First-principles data

DFT (r2SCAN) run on LaHfSbO6 (space group P312) finished: distance to the next valence band = 0.04 eV
DFT (r2SCAN) run on CsCrO3Cl (space group Pnma) finished: distance to the next valence band = 0.00 eV
r2SCAN+rVV10 run on PtS2 (space group R-3m) finished: distance to the next valence band = 0.23 eV
r2SCAN+rVV10 run on Cs3Bi2ScS6 (space group C2/m) finished: distance to the next valence band = 0.31 eV